Computed values

formula & symmetry & method & Mn magnetic moment [μB] & Cr magnetic moment [μB] \\
\hline
Cr2 Li3 Mn1 S6 & C2/m & r²SCAN & 3.74 & 2.78 \\